We ran r2SCAN+rVV10 on Mo0.25W0.75Se2 on ZrSe2 and found that its E<sub>b</sub> is 15.80 meV Å⁻², its separation between the two sheets is 3.462 Å and its interface dipole energy is -0.099 eV.

We ran r²SCAN on the (001) surface plane of tetragonal Cu<sub>2</sub>GaAlSe<sub>4</sub> (I-4, no. 82) (outermost layer half a layer of CuGa, subsurface 2 Se, from the bulk band edges) and found that its surface electron affinity (EA) is 4.20 eV.

We ran r²SCAN on monoclinic BaCuF<sub>5</sub> (C2/m, no. 12) and found that its total magnetic moment per atom is 0.00 μB per atom.

When amorphous 87.2SiO<sub>2</sub>·10.3TiO<sub>2</sub>·2.6Sc<sub>2</sub>O<sub>3</sub> is calculated with a learned potential, the mass density (ρ) is 2.278 g/cc, the number density of atoms is 65.291 atoms/nm³ and the ⟨CN_cation⟩ is 4.073.

When the (31-2) surface plane of monoclinic Zr<sub>2</sub>Al<sub>5</sub>Si (C2/m, no. 12) is calculated with r²SCAN, the surface formation energy is 1.55 J/m².

When rhombohedral Ca<sub>4</sub>CoO<sub>6</sub> (R-3c, no. 167) is calculated with r2SCAN+U, the total magnetic moment per atom is 0.00 μB per atom.

We ran MS-B86bl on tetragonal CrCo<sub>2</sub>Ge (P4/mmm, no. 123) (at p = 2 GPa) and found that its average DOS within approximately ±0.2 eV of the Fermi level is 0.344 states/eV per atom, its Fermi-surface average of v<sub>F</sub> is 3.287 10⁵ m/s, its degree of spin polarisation around E<sub>F</sub> is 94.53 % and its largest on-site spin moment is 2.166 μB.

When orthorhombic Rb<sub>2</sub>AuVSe<sub>4</sub> (Fddd, no. 70) is calculated with r2SCAN+rVV10, the average partial charge on rubidium by Bader partitioning is 0.82 e, the average partial charge on gold by Bader partitioning is -0.08 e, the average partial charge on vanadium by Bader partitioning is 1.41 e and the average partial charge on selenium by Bader partitioning is -0.74 e.